DFT results

r2SCAN predicts that TbCuPb in P6₃mc has an elastic tensor component C11 of 150 GPa, an elastic tensor component C12 of 60.5 GPa, an elastic tensor component C13 of 42.0 GPa, an elastic tensor component C33 of 121 GPa and an elastic tensor component C44 of 61.6 GPa. r2SCAN gives K3Eu(PO4)2 in P21/m a site-projected magnetic moment of Eu of 5.97 μB. r2SCAN predicts that LaAuO₂ in R3̄m has an effective mass of electrons of 0.48 m₀. r2SCAN gives Li₂Ca₂Si₂O₇ in P6₁22 a bulk modulus K of 90 GPa.